{"formula": "LaAsTe", "sg": "Pnma", "case": "(010) surface, 8.3 Å film", "xc": "PBEsol+D3", "surface electron affinity [eV]": 3.4}
{"formula": "Hf3S4Se4Zr", "sg": "Pm, no. 6", "case": "two-dimensional structure, 1L", "xc": "PBE", "surface electron affinity [eV]": 5.2}
{"formula": "Mg6S3SeTe2(10-10) surface", "sg": "P31m, no. 157", "case": "19.2-Å-thick slab", "xc": "LDA", "surface electron affinity [eV]": 4.1}
{"formula": "tin(IV) sulfide", "case": "two-dimensional structure, bilayer, parallel stacking, S over S", "xc": "rVV10", "electron affinity [eV]": 5.4}
{"formula": "moganite (silicon dioxide)", "case": "(0 0 1) face, 10.3-Å-thick slab", "xc": "r2SCAN", "surface electron affinity [eV]": 4.4, "measured": "SiO2 (amorphous): surface electron affinity 0.9 eV (298 K)"}
{"formula": "BeCdP4Sn2(1 0 0) surface", "sg": "I-4, no. 82", "case": "14.2-Å-thick slab", "xc": "HSE06@PBE", "surface electron affinity [eV]": 4.5}
{"formula": "Bi2S3Sb2Te3", "case": "two-dimensional structure", "xc": "HSE06", "electron affinity [eV]": 4.7}
{"formula": "GaInS3(10-10) surface", "sg": "R32, no. 155", "case": "3.7-Å-thick slab", "xc": "vdW-DF-cx", "surface electron affinity [eV]": 4.3}
{"formula": "monoclinic gallium(III) oxide(1 1 0) surface", "case": "12.0-Å-thick slab", "xc": "PBE+D3(BJ)", "surface electron affinity [eV]": 5.0, "measured": "Ga2O3 (C2/m): surface electron affinity 4 eV"}
{"formula": "cubic Cs3AlF6", "sg": "Fm-3m", "case": "(110) surface, 13.0 Å film", "xc": "LDA", "surface electron affinity [eV]": 1.7}
{"formula": "BeZn2S3", "sg": "P3m1", "case": "(11-20) surface, 5.5 Å film", "xc": "LAK", "surface electron affinity [eV]": 3.4}
{"formula": "Hf2S3Se3", "sg": "Pm, no. 6", "case": "two-dimensional structure, 1L", "xc": "vdW-DF-C09", "remark": "doubtful", "surface electron affinity [eV]": 5.4}
{"formula": "Ge2IN", "sg": "Pmn2_1, no. 31", "case": "two-dimensional structure, 1L", "xc": "HSE06@PBE", "surface electron affinity [eV]": 4.1}
{"formula": "γ-tellurium dioxide(0 1 0) surface", "case": "5.1-Å-thick slab", "xc": "PBEsol", "surface electron affinity [eV]": 2.9}
{"formula": "Ba3SnO4", "case": "sheet, +2% uniaxial strain along a shortest lattice vector, other dimensions held", "xc": "PW91", "remark": "doubtful", "electron affinity [eV]": 2.5}
{"formula": "AlGaP2(1 1 0) surface", "sg": "I-42d, no. 122", "case": "9.6-Å-thick slab", "xc": "r2SCAN+D3(BJ)", "surface electron affinity [eV]": 4.5}